DFT results

Calculations on SiO2(101) [I-42d] on a trigonal CaSb2O6(11-20) substrate with r²SCAN+rVV10 with HSE06 band edges yield a barrier height for holes going from SiO2 to CaSb2O6 of -0.61 eV and a barrier height for electrons going from CaSb2O6 to SiO2 of 2.41 eV.
With r²SCAN+rVV10 with HSE06 band edges, we obtain for I4/mmm Sr2ZnN2(110) on I-42d CuInS2(101) a barrier height for holes going from Sr2ZnN2 to CuInS2 of -0.387 eV and a barrier height for electrons going from CuInS2 to Sr2ZnN2 of 0.0459 eV.
With r²SCAN+rVV10 with HSE06 band edges, we obtain for orthorhombic SrZrO3(101) on a cubic Si(100) substrate a barrier height for holes going from SrZrO3 to Si of -3.43 eV and a barrier height for electrons going from Si to SrZrO3 of 0.76 eV.
With HSE06, we obtain for tetragonal AgInS2(110) on a tetragonal ZnGeAs2(110) substrate (remark: not checked against measurements) a barrier height for holes going from AgInS2 to ZnGeAs2 of -0.98 eV and a barrier height for electrons going from ZnGeAs2 to AgInS2 of -0.57 eV.
Calculations on P3121 Te(10-10) on C2/m As2Te3(201) with r²SCAN+rVV10 with HSE06 band edges yield a barrier height for holes going from Te to As2Te3 of 0.360 eV and a barrier height for electrons going from As2Te3 to Te of 0.106 eV.
With r²SCAN+rVV10 with HSE06 band edges, we obtain for post-perovskite CaPtO3(110) on a ferroelectric orthorhombic ZrO2(110) substrate a barrier height for holes going from CaPtO3 to ZrO2 of 1.47 eV and a barrier height for electrons going from ZrO2 to CaPtO3 of -0.92 eV.
With r²SCAN+rVV10 with HSE06 band edges, we obtain for trigonal Si3N4(10-10) on an α-CdP2(100) substrate a barrier height for holes going from Si3N4 to CdP2 of -0.934 eV and a barrier height for electrons going from CdP2 to Si3N4 of 3.09 eV.
Calculations on Pnma LaRhO3(100) on Fm-3m K2Se(110) with r²SCAN+rVV10 with HSE06 band edges yield a barrier height for holes going from LaRhO3 to K2Se of 0.73 eV and a barrier height for electrons going from K2Se to LaRhO3 of -0.08 eV.
With r²SCAN+rVV10 with HSE06 band edges, we obtain for tetragonal BaCu2O2(100) on an α-BiNbO4(010) substrate a barrier height for holes going from BaCu2O2 to BiNbO4 of 1.41 eV and a barrier height for electrons going from BiNbO4 to BaCu2O2 of -0.151 eV.
With r²SCAN+rVV10 with HSE06 band edges, we obtain for monoclinic Bi2O3(010) on a monoclinic YTaO4(001) substrate a barrier height for holes going from Bi2O3 to YTaO4 of 1.35 eV.
With r²SCAN+rVV10 with HSE06 band edges, we obtain for rock-salt NaH(100) on a tetragonal WO3(001) substrate a barrier height for holes going from NaH to WO3 of 1.49 eV and a barrier height for electrons going from WO3 to NaH of 4.73 eV.
With r²SCAN+rVV10 with HSE06 band edges, we obtain for cubic GaAs(110) on a tetragonal BaTiO3(100) substrate, fit 4 a barrier height for holes going from GaAs to BaTiO3 of 2.38 eV and a barrier height for electrons going from BaTiO3 to GaAs of 0.400 eV.